With r2SCAN meta-GGA, we obtain for GaBNSb (No. 156) ((0001)-plane biaxial strain: +3.6%, cell clamped out of plane) a ΔE vs. the undeformed cell of 32.38 meV atom⁻¹ and a mean in-plane stress σ_∥ (positive = tensile) of 8.657 GPa. Calculations on Mg6TiO8 (No. 225) (under uniaxial strain of -1.5% in the [001] direction) with SevenNet-0 (machine-learned potential) yield a ΔE vs. the undeformed cell of 1.114 meV atom⁻¹ and a uniaxial stress σ (positive in tension) of -2.340 GPa. Calculations on SrSnF6 (P312) (+5.4% shear strain between [11-20] and [1-100]) with DFT (PBEsol) yield a ΔE vs. the undeformed cell of 1.059 meV atom⁻¹ and a shearing stress (τ) of 0.366 GPa. Calculations on MgFeNi2C (No. 123) (under uniaxial strain of -1% in the [100] direction) with r2SCAN meta-GGA (remark: doubtful) yield a ΔE vs. the undeformed cell of 0.883 meV atom⁻¹ and a uniaxial stress σ (positive in tension) of -2.708 GPa. With r2SCAN+D3(BJ), we obtain for B3 BeS ((111) plane strained biaxially by -2%) a ΔE vs. the undeformed cell of 9.741 meV atom⁻¹ and a mean in-plane stress σ_∥ (positive = tensile) of -5.316 GPa. With DFT (PBEsol), we obtain for Co4N (No. 221) (uniaxial [001] strain of +2%, laterally clamped) a ΔE vs. the undeformed cell of 5.308 meV atom⁻¹ and a uniaxial stress σ (positive in tension) of 8.376 GPa. With DFT (PBEsol), we obtain for brownmillerite-type Sr2In2O5 (uniaxial [100] strain of +1.6%, laterally clamped) a ΔE vs. the undeformed cell of 1.860 meV atom⁻¹ and a uniaxial stress σ (positive in tension) of 2.391 GPa. With MACE-MPA-0 (machine-learned potential), we obtain for Cs2Te3 (No. 36) (under uniaxial strain of +2% in the [100] direction) a ΔE vs. the undeformed cell of 0.701 meV atom⁻¹ and a uniaxial stress σ (positive in tension) of 0.237 GPa. Calculations on ZrNi2Si2 (I4/mmm) (+1% biaxial strain in the (001) plane) with CHGNet 0.3.0 (machine-learned potential) yield a ΔE vs. the undeformed cell of 1.410 meV atom⁻¹ and a mean in-plane stress σ_∥ (positive = tensile) of 1.633 GPa. Calculations on Cd5Hg2Te7 (R3m) (-1.5% biaxial strain in the (0001) plane) with r2SCAN meta-GGA yield a ΔE vs. the undeformed cell of 3.946 meV atom⁻¹ and a mean in-plane stress σ_∥ (positive = tensile) of -1.119 GPa. Calculations on SnGeSTe (No. 6) ((100) plane strained biaxially by -0.5%) with rev-vdW-DF2 yield a ΔE vs. the undeformed cell of 0.226 meV atom⁻¹ and a mean in-plane stress σ_∥ (positive = tensile) of -0.271 GPa. With r2SCAN meta-GGA, we obtain for Ga3AlBP5 (R3m) (-0.75% uniaxial strain along [11-20]) a ΔE vs. the undeformed cell of 0.487 meV atom⁻¹ and a uniaxial stress σ (positive in tension) of -1.125 GPa. Calculations on CuBiO2 (P21/m) (-2.25% biaxial strain in the (001) plane) with DFT (PBEsol) yield a ΔE vs. the undeformed cell of 4.955 meV atom⁻¹ and a mean in-plane stress σ_∥ (positive = tensile) of -2.019 GPa. With PET-OMat-S (machine-learned potential), we obtain for Zr3Pd5 (No. 123) (under uniaxial strain of +0.75% in the [110] direction) a ΔE vs. the undeformed cell of 0.596 meV atom⁻¹ and a uniaxial stress σ (positive in tension) of 1.440 GPa. Calculations on Ge3Cl2Br4 (No. 164) ((0001) plane strained biaxially by +1.2%) with r2SCAN+rVV10 yield a ΔE vs. the undeformed cell of 1.167 meV atom⁻¹ and a mean in-plane stress σ_∥ (positive = tensile) of 0.608 GPa. Calculations on La4PAsSb2 (No. 10) (under uniaxial strain of -1% in the [001] direction) with PET-OMat-S (machine-learned potential) yield a ΔE vs. the undeformed cell of 0.636 meV atom⁻¹ and a uniaxial stress σ (positive in tension) of -0.654 GPa. Calculations on Rh4Sn3Pb5 (No. 215) (under uniaxial strain of +2.4% in the [110] direction) with r2SCAN+rVV10+SOC yield a ΔE vs. the undeformed cell of 1.136 meV atom⁻¹ and a uniaxial stress σ (positive in tension) of 1.062 GPa. With r2SCAN+rVV10, we obtain for Ba2CdB2O6 (No. 12) (under uniaxial strain of +2% in the [010] direction) a ΔE vs. the undeformed cell of 2.741 meV atom⁻¹ and a uniaxial stress σ (positive in tension) of 3.262 GPa. With PET-OMat-S (machine-learned potential), we obtain for CoNiAgSb4 (No. 12) ((010) plane strained biaxially by -1%) a ΔE vs. the undeformed cell of 1.392 meV atom⁻¹ and a mean in-plane stress σ_∥ (positive = tensile) of -1.070 GPa. With PET-OMAD-S (machine-learned potential), we obtain for In4N2PAs (No. 82) ((001) plane strained biaxially by -1.5%) a ΔE vs. the undeformed cell of 2.955 meV atom⁻¹ and a mean in-plane stress σ_∥ (positive = tensile) of -1.563 GPa. With Stillinger-Weber (force field), we obtain for Cd3ZnSe3Te (No. 8) (under uniaxial strain of -1.5% in the [100] direction) a ΔE vs. the undeformed cell of 1.430 meV atom⁻¹ and a uniaxial stress σ (positive in tension) of -1.100 GPa. With PET-OMat-S (machine-learned potential), we obtain for Fe2CoPtNi2 (No. 99) ((110) plane strained biaxially by -0.8%) a ΔE vs. the undeformed cell of 0.893 meV atom⁻¹ and a mean in-plane stress σ_∥ (positive = tensile) of -1.536 GPa. Calculations on orthorhombic CsPbBr3 (Pnma) (-1.2% uniaxial strain along [100]) with r2SCAN meta-GGA yield a ΔE vs. the undeformed cell of 0.228 meV atom⁻¹ and a uniaxial stress σ (positive in tension) of -0.160 GPa. With vdW-DF-C09, we obtain for AlGaN2 (R3m) (+0.8% biaxial strain in the (0001) plane) a ΔE vs. the undeformed cell of 1.924 meV atom⁻¹ and a mean in-plane stress σ_∥ (positive = tensile) of 3.375 GPa.